Computed values

Calculations on Cd3 Hg2 Te6 Zn1 in P3m1 with GGA-PBE yield a cell volume of 420.8 Å³ and a number of formula units Z of 1.